Simulation summary

Al2Si2O7 (space group C2/c) was studied in Slack's formula on r2SCAN's elastic constants, where its phonon thermal conductivity at T = 300 K (Slack model) equals 13.0 W/mK.